Computed values

| compound | symmetry | method | result |
|---|---|---|---|
| AmBr2 | Pnma | r²SCAN+rVV10 | effective density of valence states at 300 K 5.9e+20 per cm³; distance to the next valence band of its spin 0.00 eV |
| NbOsRbO6 | Cm, #8 | DFT (r2SCAN) | effective density of valence states at 300 K 8e+19 per cm³; distance to the next valence band of its spin 0.11 eV; distance to the valence top of the other spin 0.06 eV |
| InAgRbF6 | C2, #5 | DFT (r2SCAN) | effective density of valence states at 300 K 7.6e+20 per cm³; distance to the next valence band of its spin 1.01 eV; distance to the valence top of the other spin 0.29 eV |
| Rb4Y3PuO8 | R-3m | DFT (r2SCAN) | effective density of valence states at 300 K 4.2e+20 per cm³; distance to the next valence band of its spin 0.09 eV |
| Cs2U2PuTe6 | C2/m | r²SCAN+rVV10 | effective density of valence states at 300 K 4.3e+20 per cm³; distance to the next valence band of its spin 0.11 eV; distance to the valence top of the other spin 0.97 eV |
| EuB2O4Cl | P-1, #2 | DFT (r2SCAN) | effective density of valence states at 300 K 4.3e+20 per cm³; distance to the next valence band of its spin 0.15 eV; distance to the valence top of the other spin 0.10 eV |
| V3BO6 | Pnma | r²SCAN+U | effective density of valence states at 300 K 2e+20 per cm³; distance to the next valence band of its spin 0.00 eV; distance to the valence top of the other spin 2.78 eV |
| TiPu2Li3S6 | C2/m, #12 | DFT (r2SCAN) | effective density of valence states at 300 K 1.9e+20 per cm³; distance to the next valence band of its spin 0.01 eV; distance to the valence top of the other spin 1.87 eV |
| NaAuNpSe3 | Cmcm | r²SCAN+rVV10 | effective density of valence states at 300 K 4.4e+19 per cm³; distance to the next valence band of its spin 0.14 eV; distance to the valence top of the other spin 0.07 eV |
| MnFr2F6 | Fm-3m, #225 | r²SCAN+U | effective density of valence states at 300 K 2.7e+20 per cm³; distance to the next valence band of its spin 0.00 eV; distance to the valence top of the other spin 0.50 eV |
| VKSe2 | R-3m, #166 | DFT (r2SCAN) | effective density of valence states at 300 K 2.3e+20 per cm³; distance to the next valence band of its spin 0.38 eV; distance to the valence top of the other spin 0.31 eV |
| VCrLi2O4 | C2/m, #12 | r²SCAN+U | effective density of valence states at 300 K 4.3e+20 per cm³; distance to the next valence band of its spin 0.12 eV; distance to the valence top of the other spin 0.74 eV |
| EuBr2 | P-3m1, #164 | r²SCAN+rVV10 | effective density of valence states at 300 K 2.2e+21 per cm³; distance to the next valence band of its spin 0.00 eV |
| C8H18Cu3N12O6S2 | P-1, #2 | r²SCAN+rVV10 | effective density of valence states at 300 K 1.9e+20 per cm³; distance to the next valence band of its spin 0.02 eV; distance to the valence top of the other spin 0.17 eV |
| UCs4Cl7 | C2/m, #12 | r²SCAN+U | effective density of valence states at 300 K 1.9e+21 per cm³; distance to the next valence band of its spin 0.00 eV; distance to the valence top of the other spin 2.36 eV |
| AgMnHF6 | P1 | r²SCAN+U | effective density of valence states at 300 K 7.5e+19 per cm³; distance to the next valence band of its spin 0.71 eV; distance to the valence top of the other spin 0.61 eV |